Simulation summary

compound; space group; case; method; remark; result
Zr3AgAu5Al3; Imm2; -; HSE06; -; electronic DOS in a window of about ±0.4 eV centered on the Fermi energy 0.272 states/eV per atom
Ag2GaS3; Cc, #9; Se substituting for S (site 3 of 3), sublattice concentration 1/24; PBEsol; -; electronic DOS in a window of about ±0.4 eV centered on the Fermi energy 0.490 states/eV per atom
YW4O12; I4/mmm, #139; neutral Y self-interstitial, 34-atom host supercell; HSE06; -; electronic DOS in a window of about ±0.4 eV centered on the Fermi energy 0.195 states/eV per atom
V2Ir3Al; P4/mmm; In substituting for Al, 1 in 4; rev-vdW-DF2; -; electronic DOS in a window of about ±0.4 eV centered on the Fermi energy 0.816 states/eV per atom
Sr2PdCuAs2; P-6m2, #187; Ba substituting for Sr, sublattice concentration 1/8; r²SCAN; doubtful: the k-mesh, or the interpolation on it, may be too coarse; electronic DOS in a window of about ±0.4 eV centered on the Fermi energy 0.266 states/eV per atom
NbNiB; P-62m, #189; Hf substituting for Nb, sublattice concentration 1/9; r²SCAN+SOC; doubtful: the average over energy may be far from the value at the Fermi level itself, and can even change the other way; electronic DOS in a window of about ±0.4 eV centered on the Fermi energy 0.583 states/eV per atom
La3Zn3SiGe2; R32; -; HSE06; -; "electronic DOS in a window of about ±0.4 eV centered on the Fermi energy 0.495 states/eV per atom; G_H 60.79 GPa; E_VRH 144.1 GPa; highest Gamma-point phonon wavenumber of the calculated cell 320.8 cm^-1; mixing energy relative to LaZnSi and LaZnGe in the P-6m2 structure -0.465 meV atom⁻¹; Poisson's ratio (Voigt–Reuss–Hill average) 0.185"
Sr2Pd4GeAs3; P-4m2; neutral Pd vacancy (site 3 of 3), 30-atom cell; BEEF-vdW; -; electronic DOS in a window of about ±0.4 eV centered on the Fermi energy 0.518 states/eV per atom